Computed values

* Cu₄Si [I4/m]: DFT (r2SCAN) resistivity temperature coefficient α at 300 K 0.37 % per K, electrical resistivity at 77 K 0.79 μΩ-cm, resistivity of a 8 nm nanowire along the most favorable of the three axes at 300 K 16 μΩ-cm, current-weighted electron mean free path at 300 K 17 nm, Drude lifetime τ_D at T = 300 K 15 fs, electronic part of the thermal conductivity at 300 K derived from the electrical resistivity via the W–F law 130 W/(m K)
* In₄PtPdBa₂ [Amm2]: PBEsol + SOC resistivity temperature coefficient α at 300 K 0.34 % per K, electrical resistivity at 77 K 6.3 μΩ-cm, resistivity of a 8 nm nanowire along the most favorable of the three axes at 300 K 50 μΩ-cm, current-weighted electron mean free path at 300 K 8.0 nm, Drude lifetime τ_D at T = 300 K 12 fs, electronic part of the thermal conductivity at 300 K derived from the electrical resistivity via the W–F law 25 W/(m K)